According to hybrid DFT (HSE06), the calcium–vacancy complex (CaAl–VO) in α-aluminum oxide (R-3c) (remark: shallow levels aren't counted) has a most positive stable net charge of 2 e and a minimum stable defect charge q of -1 e.

At the hybrid DFT (HSE06) level, Sc on Al's site next to Zr on Al's site in wurtzite AlN (P63mc) (remark: shallow levels aren't counted) shows a most positive stable net charge of 1 e and a minimum stable defect charge q of -1 e.

According to hybrid DFT (HSE06), the silicon–vacancy complex (SiGa–VGa) in ZB gallium(III) arsenide (remark: shallow levels aren't counted) has a most positive stable net charge of 0 e and a minimum stable defect charge q of -2 e.

According to hybrid DFT (HSE06), tungsten substituting for hafnium (WHf) in ferroelectric orthorhombic hafnia (remark: shallow levels aren't counted) has a most positive stable net charge of 2 e.